Calculations on Ca1 F3 K1 in No. 161 with GGA-PBEsol yield a volumetric mass density of 2.72 g cm⁻³. In experiments on Ca1 F3 K1 (Pnma), the density is 2.67 g/cm³ (single crystal, laser host, lightly Yb-doped).